Calculated properties

DFT (r2SCAN) gives Ca2Rh5GaSi2 (P4/mbm) an average QTAIM charge of Ca of 1.34 e, an average QTAIM charge of Rh of -0.91 e, an average QTAIM charge of Ga of 0.36 e and an average QTAIM charge of Si of 0.76 e.
DFT (r2SCAN) gives ScMoCrMn3 (P63mc) a theoretical density of 6.61 g/cm^3, an E_compound − E_competing phases of 112 meV atom⁻¹, an E_coh of 3.77 eV/atom and a DOS at the Fermi level of 0.69 per eV per atom.
DFT (r2SCAN) gives YZrFe2Ge2C (Cm) an Y-site Vzz of -1.86 ×10²¹ V/m², a (Vxx − Vyy)/Vzz at the Y site of 0.84, a Zr-site Vzz of 3.38 ×10²¹ V/m², a (Vxx − Vyy)/Vzz at the Zr site of 1, an absolute value of the nuclear quadrupole coupling constant of zirconium of 14.4 MHz and a highest Zr NQR frequency of 3.81 MHz.
r²SCAN + spin-orbit coupling predicts that BaSr2As4 (Fdd2) (remark: The undoped crystal's own electrons and holes change the coefficient by 10 μV/K or more up to 10¹⁸ per cm³ at 600 K and up to 10¹⁹ at 900 K, and the second set's often at heavier doping and lower temperature too. Those values, of which some even have their sign reversed, hang on the gap, and on giving electrons and holes the same relaxation time. r2SCAN usually makes a gap too narrow. HSE06 gives these bands a gap of 1.11 eV) has an electrical conductivity per relaxation time σ/τ of the undoped material at 600 K of 0.0042 ×10¹⁸ per Ω m s and an electrical conductivity per relaxation time σ/τ of the undoped material at 900 K of 0.094 ×10¹⁸ per Ω m s.